anorpiment (As₂S₃) in P1̄, (010) surface, outermost layer S, subsurface S and As; r2SCAN+rVV10; change in distance of the outermost S atoms from the slab midplane on relaxation: 0.26 Å
monoclinic Y₃CuAl₃(201̄) surface in C2/m, outermost layer Y, subsurface Y and Y; r2SCAN meta-GGA; change in distance of the outermost Y atoms from the slab midplane on relaxation: -0.27 Å
η-Ta₂N₃(100) surface, outermost layer N, subsurface Ta and N; r2SCAN meta-GGA; change in distance of the outermost N atoms from the slab midplane on relaxation: 0.49 Å
tetragonal Pr₂O₂Te(001) surface in I4/mmm, outermost layer a half-occupied layer of Te, subsurface Pr; r2SCAN meta-GGA; change in distance of the outermost Te atoms from the slab midplane on relaxation: -0.29 Å
rhombohedral NaInS₂(011̄2) surface in R3̄m, outermost layer S, subsurface NaIn; r2SCAN meta-GGA; change in distance of the outermost S atoms from the slab midplane on relaxation: -0.01 Å
ScSnTaO6 in P42nm, (100) surface, ending in 3 O over ScSnTa; r2SCAN meta-GGA; change in distance of the outermost O atoms from the slab midplane on relaxation: 0.07 Å
Ta6MoIr in I4/mmm, (001) surface, ending in half a plane of MoIr over 2 Ta; r2SCAN meta-GGA; change in distance of the outermost Mo atoms from the slab midplane on relaxation: -0.25 Å; change in distance of the outermost Ir atoms from the slab midplane on relaxation: -0.32 Å
monoclinic AgOCN(100) surface in P2₁/m, outermost layer O, subsurface C; r2SCAN+rVV10; change in distance of the outermost O atoms from the slab midplane on relaxation: -0.04 Å